Computed values

* (001)-oriented C18H10Cl8CuF4N2S2 surface (P-1), H-terminated, with H (out of CH), C (out of CuC2), C (out of CH), N, C, C (out of CCl) and H beneath, from the bulk band edges: r2SCAN+rVV10 E_vac − E_VBM 5.68 eV
* (010)-oriented AlZn2O2N surface (Cmc21), AlN-terminated, with Zn2O2 beneath, from the bulk band edges: DFT (r2SCAN) E_vac − E_VBM 6.26 eV
* (0001)-oriented Ni4BaO8 surface (R-3m), terminated by half a plane of Ba, with 4 O beneath, from the bulk band edges: DFT (r2SCAN) E_vac − E_VBM 2.06 eV
* MgCu2Se2 (R-3m), (11-20) surface, 7.8 Å film: hybrid DFT (HSE06) E_vac − E_VBM 5.59 eV
* AuSnInSe3 (Cmcm), (010) surface, 13.9 Å film: GAM E_vac − E_VBM 4.90 eV
* (001)-oriented Ga2MgTeSe3 surface (P1), terminated by half a plane of Ga, with Te beneath, from the bulk band edges: r2SCAN+rVV10 E_vac − E_VBM 5.72 eV
* (010)-oriented GaLiCl4 surface (P21/c), Li-terminated, with Cl beneath, from the bulk band edges: DFT (r2SCAN) E_vac − E_VBM 8.28 eV
* (10-14)-oriented AlGdO3 surface (R-3c), O-terminated, with GdAlO beneath, from the bulk band edges: DFT (r2SCAN) E_vac − E_VBM 7.14 eV
* YAsS (Pnma), (100) surface: DFT (r2SCAN) E_vac − E_VBM 5.34 eV
* LaB3O6 (C2/c), (10-1) surface, ending in 2 O over B, from the bulk band edges: hybrid DFT (HSE06) E_vac − E_VBM 7.74 eV
* (100)-oriented olivine ZnTm2S4 surface, Tm-terminated, with 2 S beneath, from the bulk band edges: DFT (r2SCAN) (remark: 4f levels left out) E_vac − E_VBM 6.83 eV
* (011)-oriented monoclinic SnK2Cl6 surface, KCl-terminated, with 4 Cl beneath, from the bulk band edges: r2SCAN+rVV10 E_vac − E_VBM 7.45 eV
* (10-17)-oriented HfMgN2 surface (R-3m), terminated by half a plane of Mg, with N beneath, from the bulk band edges: DFT (r2SCAN) E_vac − E_VBM 3.82 eV
* ScSb3Te6 (R-3m), (0001) surface: r2SCAN+rVV10 E_vac − E_VBM 5.35 eV
* orthorhombic SiP2 (Pnma), two-dimensional (2D) nanosheet, layer count 1: EV93 E_vac − E_VBM 5.44 eV
* Ag2Zr(PO4)2 (P-3), (0001) surface: r2SCAN+rVV10 E_vac − E_VBM 6.83 eV
* (010)-oriented VCu2KS4 surface (Ama2), S-terminated, with K beneath, from the bulk band edges: hybrid DFT (HSE06) E_vac − E_VBM 5.03 eV
* (101)-oriented Tl6SCl4 surface (P4/mnc), Cl-terminated, with Tl beneath, from the bulk band edges: r2SCAN+rVV10 E_vac − E_VBM 4.94 eV
* AgGaTeSe (Cc), (110) surface, ending in Te over Ga, from the bulk band edges: r2SCAN+rVV10 E_vac − E_VBM 5.30 eV
* (001)-oriented CaP7 surface (P21/c), CaP-terminated, with 2 P beneath, from the bulk band edges: hybrid DFT (HSE06) E_vac − E_VBM 4.98 eV
* (010)-oriented TaLaCa2O6 surface (C2/m), thickness t = 11.7 Å: DFT (r2SCAN) E_vac − E_VBM 5.58 eV
* (110)-oriented GaCu2BS4 surface (I-4), S-terminated, with CuGa beneath, from the bulk band edges: hybrid DFT (HSE06) E_vac − E_VBM 6.04 eV
* ZrSi2O6 (C2/c), (100) surface, ending in 2 O over Si and O, from the bulk band edges: DFT (r2SCAN) E_vac − E_VBM 8.76 eV
* (010)-oriented TiInF5 surface (Imm2), thickness t = 13.4 Å: DFT (r2SCAN) E_vac − E_VBM 6.76 eV